{"compound": "Fe2 Nb1 Pt3", "space_group": "P4/mmm, no. 123", "method": "r2SCAN", "calculated SOC-corrected band gap [eV]": 0.00}
{"compound": "zinc-blende indium monobismuthide", "method": "r2SCAN+rVV10", "G [GPa]": 16, "Young's modulus [GPa]": 43}